Computed values

According to r2SCAN, monoclinic AgSc(SeO$_4$)$_2$ (space group C2/m) has a volume of the unit cell (24 atoms) of 352.1 Å³.